Computed values

- CsAcTe2 [Fm-3m]: r²SCAN+rVV10 unit-cell volume (Z = 4) 590.6 Å³, volume per atom 36.91 Å³
- hexagonal Zr$_3$Co$_3$Sb$_3$H$_2$ [P-62m, No. 189]: r²SCAN unit-cell volume 162.7 Å³, number of formula units Z 1, volume per atom 14.79 Å³
- PdTe2 [C2/m]: MACE-MPA-0 (machine-learned potential) unit-cell volume 152.5 Å³, number of atoms in the cell 6
- monoclinic AgCd$_2$GaSe$_4$ [Cm, No. 8]: GGA-PBEsol unit-cell volume (16 atoms) 419.9 Å³
- hexagonal TiPd$_3$Si$_3$ [P6$_3$/mmc, No. 194]: r²SCAN unit-cell volume 234.2 Å³, number of formula units Z 2, volume per atom 16.73 Å³
- 2H-AgInO$_2$: r²SCAN unit-cell volume 118.5 Å³, number of formula units Z 2
- monoclinic ordered Y$_2$S$_{2.5}$Te$_{0.5}$ [C2/m, No. 12]: HSE06 unit-cell volume (20 atoms) 554.8 Å³
- monoclinic CaCuAu$_{11}$ [C2/m, No. 12]: r²SCAN unit-cell volume (Z = 2) 483.1 Å³
- tetragonal IrCuAl$_4$ [I422, No. 97]: PET-MAD-S 1.6 (machine-learned potential) unit-cell volume (12 atoms) 181.7 Å³
- orthorhombic GePb$_5$C$_2$ [Pmm2, No. 25]: GGA-PBEsol unit-cell volume (8 atoms) 203.1 Å³
- tetragonal Li$_2$TiVO$_5$ [P4/nmm, No. 129]: r²SCAN+U unit-cell volume 199.1 Å³, number of atoms in the cell 18
- orthorhombic Mg$_2$Cd$_3$ZnTe$_6$ [C222, No. 21]: PET-OMAD-S (machine-learned potential) unit-cell volume 788.0 Å³, number of formula units Z 2
- trigonal FeIr$_3$Al$_2$ [P-3m1, No. 164]: HISS unit-cell volume (Z = 1) 79.72 Å³
- β-NaGaO$_2$: GGA-PBEsol unit-cell volume 211.1 Å³, number of formula units Z 4, volume per atom 13.19 Å³
- C16H11N3 [P-1]: HSE06+D3 unit-cell volume 587.9 Å³, number of formula units Z 2
- YNi2P2 [P4/nmm]: rMS-RPBEl unit-cell volume 142.2 Å³, number of atoms in the cell 10
- tetragonal TiSe$_2$ [P4$_2$/mnm, No. 136]: AM05 unit-cell volume 131.8 Å³, number of formula units Z 2
- rhombohedral LiAuF$_2$ [R-3m, No. 166]: r²SCAN unit-cell volume (hexagonal axes, Z = 3) 143.0 Å³
- monoclinic Hf$_6$W$_3$Mo$_2$Re$_6$Zn [C2, No. 5]: r²SCAN unit-cell volume (Z = 2) 625.3 Å³, volume per atom 17.37 Å³
- rhombohedral BeAl$_2$SeS$_3$ [R-3m, No. 166]: GGA-PBE unit-cell volume (hexagonal axes, Z = 6) 731.6 Å³
- orthorhombic Y$_4$AgSe$_3$ [Cmmm, No. 65]: r²SCAN unit-cell volume (Z = 2) 393.3 Å³
- cubic MnCo$_3$ [Pm-3m, No. 221]: GGA-PBEsol (remark: doubtful) unit-cell volume (Z = 1) 39.69 Å³
- Ti6SeS5 [P-6m2]: GGA-PBEsol unit-cell volume 175.6 Å³, number of formula units Z 1
- NaCrF6 [R-3]: r²SCAN unit-cell volume (hexagonal axes, 24 atoms) 327.6 Å³
- orthorhombic Ca$_2$Mg$_4$Pd$_3$Pt [Amm2, No. 38]: r²SCAN unit-cell volume 414.4 Å³, number of formula units Z 2
- LaInGeN2O2 [P3m1]: HSE06 unit-cell volume (Z = 1) 113.4 Å³
- trigonal Cd$_2$Hg$_2$Se$_3$Te [P3m1, No. 156]: LDA unit-cell volume 230.7 Å³, number of formula units Z 1
- γ-Li$_3$PS$_4$: PET-OMat-S (machine-learned potential) unit-cell volume (16 atoms) 319.3 Å³
- tetragonal HfPdBi [I4mm, No. 107]: PET-OMat-S (machine-learned potential) unit-cell volume 132.8 Å³, number of atoms in the cell 6
- Heusler NbRu$_2$Ga: SCAN unit-cell volume 231.6 Å³, number of atoms in the cell 16
- CrFeF6 [R-3]: HISS (remark: not the ground state) unit-cell volume (hexagonal axes) 317.4 Å³, number of atoms in the cell 24
- tetragonal Lu$_2$IrIn [P4/mmm, No. 123]: r²SCAN unit-cell volume 87.40 Å³, number of atoms in the cell 4